At the r²SCAN+rVV10 level, ZnErCsTe3 (#63) shows an electron effective mass m_e* along the a direction of 0.20 m_e, an electron m* (∥ c) of 1.1 m_e and a b-axis electron effective mass of 7.0 m_e.
According to r2SCAN, Au6Pd2Sc (#12) has an elastic constant C11 of 185 GPa, an elastic constant C12 of 141 GPa, an elastic constant C13 of 127 GPa, an elastic constant C22 of 191 GPa, an elastic constant C23 of 131 GPa and an elastic constant C33 of 190 GPa.